First-principles data

With hybrid DFT (HSE06), we obtain for Al$_{In}$ in bixbyite In$_2$O$_3$ a net spin moment (charge +1) of 1 μB and a net spin moment (charge 0) of 0 μB.

Calculations on Ba5Ta4O15 (P-3m1) with r²SCAN for the defects, against the other code's G0W0 band edges yield a p-type doping limit above G0W0's valence-band top of 1.63 eV and a n-type doping limit below G0W0's conduction-band bottom of 0.15 eV.

Calculations on trigonal MgBa$_3$Ge$_2$O$_8$ (P-3m1, trigonal) with DFT (r2SCAN) yield a field gradient Vzz (Mg) of -0.35 ×10²¹ V/m², a field gradient's asymmetry (Mg) of 0.00, a quadrupole coupling size (Mg) of 1.67 MHz, a highest NQR line (Mg) of 0.501 MHz, a field gradient Vzz (Ge) of -6.71 ×10²¹ V/m² and a field gradient's asymmetry (Ge) of 0.00.

With hybrid DFT (HSE06), we obtain for orthorhombic YLaO$_3$ (011) (Ibca, orthorhombic) (top layer O, then Y, from the bulk band edges) a surface electron affinity of 0.2 eV.

Calculations on trigonal AlW$_2$Si$_3$ (0001) (P3$_1$12, trigonal) with the study of a molecule's splitting in DFT (RPBE, on a path from the gas that only a learned potential relaxed) (remark: on the WSi2 side of (0001)) yield a barrier to splitting gaseous H2 in RPBE of 0.00 eV.

Calculations on PdInTaO6 (P42nm) with DFT (r2SCAN) yield a rms displacement along one axis at 298 K (Pd) of 0.050 Å, a rms displacement along one axis at 298 K (In) of 0.063 Å, a rms displacement along one axis at 298 K (Ta) of 0.056 Å and a rms displacement along one axis at 298 K (O) of 0.076 Å.

Calculations on trigonal SnCa$_2$Te$_3$ (P-3m1, trigonal) with DFT (r2SCAN) (remark: without LO-TO splitting) yield a top optical phonon of 216 cm⁻¹.

Calculations on rhombohedral PdZnF$_6$ (R-3, rhombohedral) with DFT (r2SCAN) yield a vibrational free energy (50 K) of 56 meV/atom, a vibrational free energy (100 K) of 54 meV/atom, a vibrational free energy (200 K) of 43 meV/atom, a vibrational free energy (298 K) of 23 meV/atom, a vibrational free energy (600 K) of -75 meV/atom and a vibrational free energy (1000 K) of -262 meV/atom.

With DFT (r2SCAN), we obtain for orthorhombic Sm$_2$SiO$_4$Se (Pbcm, orthorhombic) (calculated at 300 K) a median free path (heat carriers) of 15 nm, a median speed (heat carriers) of 2.2 km/s and a median lifetime (heat carriers) of 7.4 ps.

With the study of a defect in DD-RSH-CAM (with r²SCAN's lattice and size correction), we obtain for Li$_{Ga}$ in zinc-blende GaAs (F-43m, cubic) a defect's deepest level by DD-RSH-CAM, from the nearer band edge of 0.52 eV.

Calculations on monoclinic Ba$_6$S$_5$Te (C2/m, monoclinic) with PET-MAD-S 1.6 (machine-learned potential) yield a lowest optical phonon at the zone centre (negative if imaginary) of 62.53 cm⁻¹.

Calculations on Cs3TaSe4 (I-42m) with DFT-PBEsol yield a hole mass (harmonic mean over directions) of 1.889 m_e.